Computed values

Crystal & Symmetry & Theory & Remark & Result \\
\hline
Pb2SnMg2S5 & R3m, No. 160 & PBEsol & - & volume of the conventional unit cell (hexagonal axes) 660.8 Å³; number of formula units Z 3; volume per atom 22.03 Å³ \\
lithium hexahydridoplatinate(IV) & Fm-3m, No. 225 & r2SCAN & - & conventional cell volume 299.5 Å³; number of atoms in the cell 36 \\
Hf3WPt4In2 & Cmmm & r2SCAN & - & cell volume 738.4 Å³; number of formula units Z 4 \\
MnP-type IrSi & Pnma & PBEsol & - & unit cell volume (Z = 4) 112.3 Å³ \\
Sr2Ca4Mn5TiO18 & P-3 & r2SCAN+U & - & unit-cell volume (30 atoms) 320.7 Å³; volume per atom 10.69 Å³ \\
HfZrN2 & Fdd2, No. 43 & PBEsol & - & unit cell volume (64 atoms) 741.7 Å³; volume per atom 11.59 Å³ \\
Ta2OsIr2NiZn2 & P-4m2, No. 115 & PET-OMat-S (machine-learned potential) & doubtful: it relaxed to a cell whose proportions differ from the given one's by over 8% & unit-cell volume 118.3 Å³; number of atoms in the cell 8; volume per atom 14.79 Å³ \\
MgSb2SiTe6 & R-3m, No. 166 & r2SCAN+rVV10 & - & cell volume V (hexagonal axes, 30 atoms) 894.9 Å³; volume per atom 29.83 Å³ \\
3C-silicon carbide & - & SevenNet-0 (machine-learned potential) & - & cell volume (Z = 4) 83.94 Å³ \\
PbTiO2S & P4/mmm, No. 123 & PBE & - & unit-cell volume (5 atoms) 78.59 Å³ \\
brucite Mg(OH)2 & P-3m1 & BEEF-vdW & - & volume of the unit cell (Z = 1) 46.00 Å³ \\
CaBiMgO4 & Imma, No. 74 & r2SCAN & - & cell volume (Z = 4) 402.6 Å³ \\
RhPdGe2 & Pmc2_1, No. 26 & r2SCAN & - & unit-cell volume (8 atoms) 124.8 Å³ \\
TiVCN & R3m, No. 160 & PET-OMAD-S (machine-learned potential) & - & unit cell volume (hexagonal axes, Z = 3) 108.8 Å³ \\
LiAgAlBS4 & I-4, No. 82 & r2SCAN & - & unit cell volume (16 atoms) 291.4 Å³ \\
β-Li3N & P63/mmc & LDA & - & volume of the unit cell (8 atoms) 65.63 Å³ \\